Calculated properties

[B3LYP] chalcopyrite copper aluminum diselenide: ΔHf = -0.92 eV per atom
[r2SCAN] MgTiIrIn intermetallic (F4̄3m, cubic): electron effective mass for density of states calculations = 5.0 m0, conduction band effective density of states Nc at room temperature = 2.8e+20 cm⁻³, splitting between the lowest and second-lowest conduction bands = 0.17 eV, mh* = 0.88 m0, hole density-of-states effective mass = 3.7 m0, valence band effective density of states Nv at room temperature = 1.7e+20 cm⁻³
[r2SCAN] WMo2Al (P42/mmc): modulus of rigidity (G) = 138 GPa, elastic modulus = 348 GPa, Poisson's ratio = 0.26, theoretical density = 11 g/cm3, modulus of hydrostatic compression = 247 GPa, elastic anisotropy index Aᵁ = 0.21
[r2SCAN] Gd₄Co₃Ga₁₆ intermetallic (P4/mmm, tetragonal), (102)-oriented surface: surface formation energy = 1.31 J/m²
[r2SCAN + SOC] WCoPt₆ intermetallic (C2/m, monoclinic): orbital magnetic moment of tungsten with spins along the b axis = -0.005 μB
[r2SCAN] Ca₁₁C₂N₁₀ (P4₂/mnm, tetragonal): average on-site harmonic force constant for calcium = 124 N/m, average on-site harmonic force constant for carbon = 837 N/m, average on-site harmonic force constant for nitrogen = 259 N/m
[r2SCAN] V12PtGa3 (Pmmm): average Bader charge of V = 0.49 e, average Bader charge of Pt = -2.31 e, average Bader charge of Ga = -1.17 e
[r2SCAN] La₄NiPd intermetallic (P4/mcc, tetragonal): EFG Vzz (La) = 12.7 ×10²¹ V/m², EFG asymmetry parameter η at the La site = 0.65, unsigned quadrupole coupling constant (QCC) of La = 63.4 MHz, highest ν_NQR(La) = 13.0 MHz, EFG Vzz (Ni) = 0.41 ×10²¹ V/m², EFG asymmetry parameter η at the Ni site = 0.00